Calculated properties

Crystal  Space group  Method  Reflectance dip wavelength [nm]  Reflectivity at the dip [%]
Mn2BiTe  P-6m2  DFT (r2SCAN)  470  45
La3NiPt2ZnSn2  Amm2  DFT (r2SCAN)  400  44
YSc$_{2}$Cu$_{3}$ intermetallic  P4/mmm, no. 123  DFT (r2SCAN)  450  30
La$_{2}$TiIr$_{3}$P$_{4}$ (lanthanum titanium iridium phosphide)  P$\bar{4}$m2, no. 115  DFT (r2SCAN)  630  40
MgSc$_{2}$S$_{3}$ (magnesium scandium sulfide)  P$\bar{3}$m1, no. 164  DFT (r2SCAN)  420  7
ScHfFeCu intermetallic  P4mm, no. 99  DFT (r2SCAN)  390  41
Sr$_{3}$NiFe$_{2}$O$_{9}$ (strontium nickel iron oxide)  P$\bar{3}$m1, no. 164  r2SCAN+U  600  20
MoRhP  P-62m  DFT (r2SCAN)  550  47
Ba$_{5}$Zn$_{4}$Al intermetallic  P4/mmm, no. 123  DFT (r2SCAN)  670  54
La$_{3}$NiPt$_{2}$Sn$_{3}$ intermetallic  P$\bar{6}$2m, no. 189  DFT (r2SCAN)  510  45
BaAuInGe$_{2}$ (barium gold indium germanide)  I4mm, no. 107  DFT (r2SCAN)  430  45
VMnNi$_{2}$ intermetallic  P4/mmm, no. 123  DFT (r2SCAN)  410  60
Sr$_{3}$Pt$_{4}$In$_{4}$ intermetallic  Immm, no. 71  DFT (r2SCAN)  470  40
AsS$_{2}$Te$_{3}$Y$_{6}$  C2/m, no. 12  r2SCAN+rVV10  420  21
MgTiRh$_{2}$ intermetallic  Fm$\bar{3}$m, no. 225  DFT (r2SCAN)  580  41
Mo$_{2}$C (molybdenum carbide)  P$\bar{3}$m1, no. 164  DFT (r2SCAN)  490  50
LaZrCu$_{2}$ intermetallic  P4/mmm, no. 123  DFT (r2SCAN)  440  42
Y8CP3S3  R-3m  DFT (r2SCAN)  650  15
Ba2AuZn  P4/mmm  DFT (r2SCAN)  580  40
Zn$_{5}$Al$_{4}$ intermetallic  I4/mmm, no. 139  DFT (r2SCAN)  600  72
AuS$_{2}$Sb$_{2}$  P2$_{1}$/m, no. 11  r2SCAN+rVV10  600  38
HfZrC (hafnium zirconium carbide)  P3m1, no. 156  DFT (r2SCAN)  520  30
Sc4Ir2PdZn  R-3m  DFT (r2SCAN)  420  32
KIr$_{4}$O$_{8}$ (potassium iridium oxide)  I4/m, no. 87  DFT (r2SCAN)  570  13
Ti2Ni-type Hf$_{2}$Rh  -  DFT (r2SCAN)  560  47
MgTiNiCu intermetallic  F$\bar{4}$3m, no. 216  DFT (r2SCAN)  450  42
V$_{2}$MnFe intermetallic  P4/mmm, no. 123  DFT (r2SCAN)  580  47
CaPd$_{2}$In$_{7}$ intermetallic  I4/mmm, no. 139  DFT (r2SCAN)  620  70
BiHgN  C2/m  r2SCAN+rVV10  480  39
NiPd4Al5  P4/mmm  DFT (r2SCAN)  510  24
Ti$_{5}$Ru intermetallic  P6$_{3}$/mmc, no. 194  DFT (r2SCAN)  510  50
Ba$_{3}$Zn$_{3}$Al intermetallic  Cmcm, no. 63  DFT (r2SCAN)  410  44